Simulation summary

SiSe [Cmc21]
functional: diffusion Monte Carlo on cohesion (with LDA's fixed nodes, against r2SCAN)
DMC correction to the cohesive energy: 0.04 eV/atom

MgB2C2 [Cmce]
functional: diffusion Monte Carlo on cohesion (with LDA's fixed nodes, against r2SCAN)
DMC correction to the cohesive energy: -0.12 eV/atom

Li<sub>2</sub>SiTeO<sub>6</sub> [R3]
functional: diffusion Monte Carlo on cohesion (with LDA's fixed nodes, against r2SCAN)
DMC correction to the cohesive energy: -0.09 eV/atom